Calculated properties

CdP$_{2}$(100) with a Ta$_{2}$C(0001) overlayer; r2SCAN+rVV10 with HSE06 band edges (remark: this method failed a lab check: a barrier's change between two metals on one substrate); electron Schottky barrier: 0.993 eV; hole Schottky barrier: 1.12 eV